Calculated properties

## Y$_{2}$MoO$_{3}$(SeO$_{3}$)$_{3}$ (P$\bar{1}$), C$_{\mathrm{O}}$ defect, site multiplicity 2, Wyckoff letter i, coordinates 0.08, 0.6, 0.38
r2SCAN with HSE06 band edges results
remark: further charges may be stable
E$_{ZPL}$ (electron capture, initial charge +4): 2.31 eV
E$_{rel}$ (e⁻ capture at q = +4): 0.53 eV
avg. phonon energy (e⁻ capture at q = +4): 63 meV
configuration-coordinate crossing-point barrier for electron capture by the +4 charge state: 1.49 eV
peak emission energy E$_{em}$ for electron capture at charge +4 (if radiative): 1.78 eV
FWHM at 300 K of the luminescence from electron capture by a centre of charge +4: 0.47 eV

## Pr$_{5}$Si$_{2}$O$_{8}$(SeO$_{3}$)$_{3}$F (P$\bar{1}$), F$_{\mathrm{i}}$ defect
r2SCAN with HSE06 band edges results
E$_{ZPL}$ (electron capture, initial charge 0): 4.47 eV
E$_{rel}$ (e⁻ capture at q = 0): 2.97 eV
peak emission energy E$_{em}$ for electron capture at charge 0 (if radiative): 1.50 eV
FWHM at 300 K of the luminescence from electron capture by a centre of charge 0: 0.99 eV

## CaSi(BO3)2 (R-3), Ge on B's site
r2SCAN with HSE06 band edges results
zero-phonon line (ZPL) for hole capture at q = -1: 4.82 eV
relaxation energy for hole capture in charge state -1: 1.71 eV
avg. phonon energy (h⁺ capture at q = -1): 69 meV
crossing-point barrier for nonradiative multiphonon hole capture by the center in charge state -1: 1.41 eV
PL peak position for radiative hole capture by the -1 charge state: 3.11 eV
emission linewidth at 300 K for hole capture by the -1 charge state: 0.87 eV

## pseudowollastonite-type strontium metasilicate, N$_{\mathrm{O}}$ defect, 8f site at (0.11, 0.31, 0.75)
r2SCAN with HSE06 band edges results
remark: further charges may be stable
E$_{ZPL}$ (electron capture, initial charge 0): 3.95 eV
E$_{rel}$ (e⁻ capture at q = 0): 1.29 eV
avg. phonon energy (e⁻ capture at q = 0): 78 meV
lower bound to the Huang-Rhys S factor for electron capture at a centre in charge state 0: 16.5
peak emission energy E$_{em}$ for electron capture at charge 0 (if radiative): 2.66 eV

## Ag2GeS3 (Cmc21), Cl on S's site, site 8b at 0.16 0.2 0.39
r2SCAN with HSE06 band edges results
remark: further charges may be stable
zero-phonon line (ZPL) for hole capture at q = -1: 1.18 eV
relaxation energy for hole capture in charge state -1: 0.51 eV
avg. phonon energy (h⁺ capture at q = -1): 19 meV
S (Huang–Rhys, lower bound) for h⁺ capture at q = -1: 26.7
crossing-point barrier for nonradiative multiphonon hole capture by the center in charge state -1: 0.22 eV
PL peak position for radiative hole capture by the -1 charge state: 0.67 eV

## Ba3Nb2O2(PO4)4 (P-1), K on Ba's site, site 2i at 0.51 0.77 0.41
r2SCAN with HSE06 band edges results
remark: further charges may be stable
E$_{ZPL}$ (electron capture, initial charge 0): 3.32 eV
E$_{rel}$ (e⁻ capture at q = 0): 1.49 eV
avg. phonon energy (e⁻ capture at q = 0): 71 meV
configuration-coordinate crossing-point barrier for electron capture by the 0 charge state: 0.56 eV
peak emission energy E$_{em}$ for electron capture at charge 0 (if radiative): 1.83 eV
FWHM at 300 K of the luminescence from electron capture by a centre of charge 0: 0.82 eV

## perovskite strontium hafnium sulfide (Pnma), Co$_{\mathrm{Hf}}$ defect
r2SCAN with HSE06 band edges results
E$_{ZPL}$ (electron capture, initial charge -1): 1.61 eV
E$_{rel}$ (e⁻ capture at q = -1): 0.41 eV
avg. phonon energy (e⁻ capture at q = -1): 36 meV
lower bound to the Huang-Rhys S factor for electron capture at a centre in charge state -1: 11.5
configuration-coordinate crossing-point barrier for electron capture by the -1 charge state: 0.88 eV
peak emission energy E$_{em}$ for electron capture at charge -1 (if radiative): 1.20 eV

## Au(SeO3)Cl (P-1), interstitial O
r2SCAN+rVV10 with HSE06 band edges results
remark: further charges may be stable
E$_{ZPL}$ (electron capture, initial charge +1): 2.22 eV
E$_{rel}$ (e⁻ capture at q = +1): 1.26 eV
peak emission energy E$_{em}$ for electron capture at charge +1 (if radiative): 0.95 eV
FWHM at 300 K of the luminescence from electron capture by a centre of charge +1: 0.62 eV

## TlI-type tin monosulfide, V$_{\mathrm{S}}$ defect
r2SCAN+rVV10 with HSE06 band edges results
remark: further charges may be stable; By its imaginary polar vibration the perfect crystal would distort at 0 K, and these numbers are for the undistorted form
zero-phonon line (ZPL) for hole capture at q = +1: 0.29 eV
relaxation energy for hole capture in charge state +1: 0.60 eV
avg. phonon energy (h⁺ capture at q = +1): 9 meV
S (Huang–Rhys, lower bound) for h⁺ capture at q = +1: 64.1
crossing-point barrier for nonradiative multiphonon hole capture by the center in charge state +1: 0.04 eV

## C$_{8}$H$_{8}$Cu$_{2}$N$_{8}$ (P2$_{1}$/c), V$_{\mathrm{C}}$ defect, 4e site (0.44, 0.56, 0.8)
r2SCAN+rVV10 with HSE06 band edges results
zero-phonon line (ZPL) for hole capture at q = -1: 2.13 eV
relaxation energy for hole capture in charge state -1: 0.38 eV
avg. phonon energy (h⁺ capture at q = -1): 120 meV
crossing-point barrier for nonradiative multiphonon hole capture by the center in charge state -1: 2.04 eV
PL peak position for radiative hole capture by the -1 charge state: 1.75 eV
emission linewidth at 300 K for hole capture by the -1 charge state: 0.50 eV

## perovskite LaTmO$_{3}$, Ce$_{\mathrm{La}}$ defect
r2SCAN with HSE06 band edges results
E$_{ZPL}$ (electron capture, initial charge +1): 3.57 eV
E$_{rel}$ (e⁻ capture at q = +1): 1.12 eV
avg. phonon energy (e⁻ capture at q = +1): 60 meV
lower bound to the Huang-Rhys S factor for electron capture at a centre in charge state +1: 18.6
configuration-coordinate crossing-point barrier for electron capture by the +1 charge state: 1.34 eV
peak emission energy E$_{em}$ for electron capture at charge +1 (if radiative): 2.45 eV

## Cd$_{3}$BeTe$_{4}$ (I$\bar{4}$2m), Ni$_{\mathrm{Cd}}$ defect, at (0, 0, 0), Wyckoff 2a
r2SCAN+rVV10 with HSE06 band edges results
zero-phonon line (ZPL) for hole capture at q = -1: 1.17 eV
relaxation energy for hole capture in charge state -1: 0.17 eV
avg. phonon energy (h⁺ capture at q = -1): 24 meV
S (Huang–Rhys, lower bound) for h⁺ capture at q = -1: 7.2
crossing-point barrier for nonradiative multiphonon hole capture by the center in charge state -1: 1.41 eV
PL peak position for radiative hole capture by the -1 charge state: 0.99 eV

## WMo$_{3}$Se$_{8}$ (P$\bar{6}$m2), V$_{\mathrm{Se}}$ defect, 2h (1/3, 2/3, z) site with z = 0.44
r2SCAN+rVV10 with HSE06 band edges results
remark: further charges may be stable
zero-phonon line (ZPL) for hole capture at q = -1: 0.89 eV
relaxation energy for hole capture in charge state -1: 0.07 eV
PL peak position for radiative hole capture by the -1 charge state: 0.82 eV
emission linewidth at 300 K for hole capture by the -1 charge state: 0.14 eV

## zircon scandium vanadate, vanadium-on-Sc antisite defect
r2SCAN with HSE06 band edges results
remark: further charges may be stable
zero-phonon line (ZPL) for hole capture at q = 0: 2.25 eV
relaxation energy for hole capture in charge state 0: 0.67 eV
avg. phonon energy (h⁺ capture at q = 0): 92 meV
PL peak position for radiative hole capture by the 0 charge state: 1.58 eV
emission linewidth at 300 K for hole capture by the 0 charge state: 0.60 eV

## GeSi$_{3}$ (P$\bar{4}$m2), N$_{\mathrm{Ge}}$ defect
DD-RSH-CAM results
E$_{ZPL}$ (electron capture, initial charge +1): 0.63 eV
E$_{rel}$ (e⁻ capture at q = +1): 0.42 eV
avg. phonon energy (e⁻ capture at q = +1): 13 meV
lower bound to the Huang-Rhys S factor for electron capture at a centre in charge state +1: 33.1
configuration-coordinate crossing-point barrier for electron capture by the +1 charge state: 0.03 eV

## BaGa(BO3)F2 (P63/m), Ga vacancy
r2SCAN with HSE06 band edges results
E$_{ZPL}$ (electron capture, initial charge -2): 3.97 eV
E$_{rel}$ (e⁻ capture at q = -2): 1.07 eV
avg. phonon energy (e⁻ capture at q = -2): 87 meV
configuration-coordinate crossing-point barrier for electron capture by the -2 charge state: 1.96 eV
peak emission energy E$_{em}$ for electron capture at charge -2 (if radiative): 2.90 eV
FWHM at 300 K of the luminescence from electron capture by a centre of charge -2: 0.74 eV

## 4H-ZnS (P63mc), Fe on Zn's site, site 2a at 0 0 0
HSE06 results
E$_{ZPL}$ (electron capture, initial charge +1): 2.79 eV
E$_{rel}$ (e⁻ capture at q = +1): 0.33 eV
avg. phonon energy (e⁻ capture at q = +1): 38 meV
peak emission energy E$_{em}$ for electron capture at charge +1 (if radiative): 2.46 eV

## Mg$_{3}$TeSe$_{2}$ (Cc), V$_{\mathrm{Te}}$ defect
r2SCAN+rVV10 with HSE06 band edges results
remark: further charges may be stable
zero-phonon line (ZPL) for hole capture at q = 0: 1.68 eV
avg. phonon energy (h⁺ capture at q = 0): 24 meV
crossing-point barrier for nonradiative multiphonon hole capture by the center in charge state 0: 0.09 eV

## LuY$_{3}$O$_{6}$ (C2), O$_{\mathrm{i}}$ defect
r2SCAN with HSE06 band edges results
E$_{ZPL}$ (electron capture, initial charge 0): 3.48 eV

## Sr2MgGe2O7 (P-421m), O vacancy, site 2c at 0 0.5 0.82
r2SCAN with HSE06 band edges results
remark: further charges may be stable
E$_{ZPL}$ (electron capture, initial charge +1): 3.72 eV
E$_{rel}$ (e⁻ capture at q = +1): 2.05 eV
peak emission energy E$_{em}$ for electron capture at charge +1 (if radiative): 1.67 eV
FWHM at 300 K of the luminescence from electron capture by a centre of charge +1: 0.85 eV

## Hg$_{2}$(AsO$_{4}$)F (C2/c), S$_{\mathrm{F}}$ defect
r2SCAN with HSE06 band edges results
remark: further charges may be stable
zero-phonon line (ZPL) for hole capture at q = -1: 1.16 eV
relaxation energy for hole capture in charge state -1: 0.45 eV
crossing-point barrier for nonradiative multiphonon hole capture by the center in charge state -1: 0.28 eV
PL peak position for radiative hole capture by the -1 charge state: 0.71 eV

## magnesium orthotellurate (Mg$_{3}$TeO$_{6}$) (R3), Cl$_{\mathrm{O}}$ defect, at (0.05, 0.37, 0.28) on the 9b Wyckoff position
r2SCAN with HSE06 band edges results
zero-phonon line (ZPL) for hole capture at q = 0: 4.02 eV
relaxation energy for hole capture in charge state 0: 1.44 eV
avg. phonon energy (h⁺ capture at q = 0): 65 meV
S (Huang–Rhys, lower bound) for h⁺ capture at q = 0: 22.1
crossing-point barrier for nonradiative multiphonon hole capture by the center in charge state 0: 1.16 eV
PL peak position for radiative hole capture by the 0 charge state: 2.58 eV

## 1T-tin disulfide, Sn$_{\mathrm{S}}$ defect
r2SCAN+rVV10 with HSE06 band edges results
remark: further charges may be stable
zero-phonon line (ZPL) for hole capture at q = +2: 1.19 eV
avg. phonon energy (h⁺ capture at q = +2): 24 meV

## α-PbO2-type germanium dioxide (Pbcn), S$_{\mathrm{O}}$ defect
r2SCAN with HSE06 band edges results
remark: further charges may be stable
zero-phonon line (ZPL) for hole capture at q = 0: 2.08 eV
relaxation energy for hole capture in charge state 0: 0.93 eV
avg. phonon energy (h⁺ capture at q = 0): 58 meV
S (Huang–Rhys, lower bound) for h⁺ capture at q = 0: 16.1
crossing-point barrier for nonradiative multiphonon hole capture by the center in charge state 0: 0.35 eV
PL peak position for radiative hole capture by the 0 charge state: 1.14 eV

## zircon-type lutetium orthovanadate (I4$_{1}$/amd), F$_{\mathrm{O}}$ defect
r2SCAN with HSE06 band edges results
remark: further charges may be stable
zero-phonon line (ZPL) for hole capture at q = 0: 3.48 eV
relaxation energy for hole capture in charge state 0: 1.07 eV
avg. phonon energy (h⁺ capture at q = 0): 80 meV
S (Huang–Rhys, lower bound) for h⁺ capture at q = 0: 13.4
crossing-point barrier for nonradiative multiphonon hole capture by the center in charge state 0: 1.35 eV
PL peak position for radiative hole capture by the 0 charge state: 2.40 eV

## Ca5SeS4 (C2/m), N on Se's site
r2SCAN with HSE06 band edges results
E$_{ZPL}$ (electron capture, initial charge 0): 2.01 eV
E$_{rel}$ (e⁻ capture at q = 0): 0.87 eV
avg. phonon energy (e⁻ capture at q = 0): 27 meV
lower bound to the Huang-Rhys S factor for electron capture at a centre in charge state 0: 32.3
configuration-coordinate crossing-point barrier for electron capture by the 0 charge state: 0.38 eV
peak emission energy E$_{em}$ for electron capture at charge 0 (if radiative): 1.14 eV

## α-quartz silica, Ga$_{\mathrm{Si}}$ defect
r2SCAN with HSE06 band edges results
remark: further charges may be stable
E$_{ZPL}$ (electron capture, initial charge 0): 5.19 eV
E$_{rel}$ (e⁻ capture at q = 0): 1.44 eV
avg. phonon energy (e⁻ capture at q = 0): 82 meV
lower bound to the Huang-Rhys S factor for electron capture at a centre in charge state 0: 17.6
configuration-coordinate crossing-point barrier for electron capture by the 0 charge state: 2.45 eV
peak emission energy E$_{em}$ for electron capture at charge 0 (if radiative): 3.75 eV

## K$_{2}$Na$_{4}$Be$_{2}$O$_{5}$ (P4$_{2}$/mnm), V$_{\mathrm{Be}}$ defect
r2SCAN with HSE06 band edges results
E$_{ZPL}$ (electron capture, initial charge -1): 1.13 eV
E$_{rel}$ (e⁻ capture at q = -1): 0.93 eV
avg. phonon energy (e⁻ capture at q = -1): 45 meV
lower bound to the Huang-Rhys S factor for electron capture at a centre in charge state -1: 20.6
configuration-coordinate crossing-point barrier for electron capture by the -1 charge state: 0.01 eV

## indium gallium zinc oxide (ZnInGaO$_{4}$) (R3m), Rh$_{\mathrm{Zn}}$ defect
HSE06 results
remark: further charges may be stable
E$_{ZPL}$ (electron capture, initial charge +2): 1.90 eV
E$_{rel}$ (e⁻ capture at q = +2): 1.10 eV
avg. phonon energy (e⁻ capture at q = +2): 73 meV
lower bound to the Huang-Rhys S factor for electron capture at a centre in charge state +2: 15.1
configuration-coordinate crossing-point barrier for electron capture by the +2 charge state: 0.15 eV
peak emission energy E$_{em}$ for electron capture at charge +2 (if radiative): 0.80 eV

## Na$_{4}$HgP$_{2}$ (R$\bar{3}$m), Na$_{\mathrm{Hg}}$ defect
r2SCAN+rVV10 with HSE06 band edges results
remark: further charges may be stable
E$_{ZPL}$ (electron capture, initial charge 0): 0.92 eV
E$_{rel}$ (e⁻ capture at q = 0): 0.29 eV
avg. phonon energy (e⁻ capture at q = 0): 27 meV
lower bound to the Huang-Rhys S factor for electron capture at a centre in charge state 0: 10.8
configuration-coordinate crossing-point barrier for electron capture by the 0 charge state: 0.35 eV
peak emission energy E$_{em}$ for electron capture at charge 0 (if radiative): 0.63 eV

## BaV$_{8}$O$_{21}$ (P$\bar{1}$), v$_{\mathrm{Ba}}$ defect
r2SCAN with HSE06 band edges results
remark: further charges may be stable
zero-phonon line (ZPL) for hole capture at q = +1: 1.39 eV
crossing-point barrier for nonradiative multiphonon hole capture by the center in charge state +1: 0.09 eV

## InAl7N8 (Cm), N vacancy, site 4b at 0.03 0.27 0.19
HSE06 results
remark: further charges may be stable
zero-phonon line (ZPL) for hole capture at q = 0: 3.78 eV
relaxation energy for hole capture in charge state 0: 0.75 eV
avg. phonon energy (h⁺ capture at q = 0): 65 meV
S (Huang–Rhys, lower bound) for h⁺ capture at q = 0: 11.5
crossing-point barrier for nonradiative multiphonon hole capture by the center in charge state 0: 3.05 eV
PL peak position for radiative hole capture by the 0 charge state: 3.03 eV